Calculated properties

According to r2SCAN meta-GGA, La3O12Sc4Y (space group Pm) has a √⟨u²⟩ per Cartesian component for La at 298 K of 0.072 Å, a √⟨u²⟩ per Cartesian component for Y at 298 K of 0.076 Å, a √⟨u²⟩ per Cartesian component for Sc at 298 K of 0.062 Å and a √⟨u²⟩ per Cartesian component for O at 298 K of 0.084 Å. At the r2SCAN meta-GGA level, verneite (Al2Ca3F14Na2) shows a √⟨u²⟩ per Cartesian component for Na at 298 K of 0.157 Å, a √⟨u²⟩ per Cartesian component for Ca at 298 K of 0.086 Å, a √⟨u²⟩ per Cartesian component for Al at 298 K of 0.082 Å and a √⟨u²⟩ per Cartesian component for F at 298 K of 0.109 Å. According to r2SCAN+rVV10, Cl3HgTl (space group Pnma) has a √⟨u²⟩ per Cartesian component for Tl at 298 K of 0.178 Å, a √⟨u²⟩ per Cartesian component for Hg at 298 K of 0.163 Å and a √⟨u²⟩ per Cartesian component for Cl at 298 K of 0.162 Å. At the r2SCAN+U level, Ba4Mn3TiO12 (space group R-3m) shows a √⟨u²⟩ per Cartesian component for Ba at 298 K of 0.076 Å, a √⟨u²⟩ per Cartesian component for Mn at 298 K of 0.056 Å, a √⟨u²⟩ per Cartesian component for Ti at 298 K of 0.066 Å and a √⟨u²⟩ per Cartesian component for O at 298 K of 0.077 Å.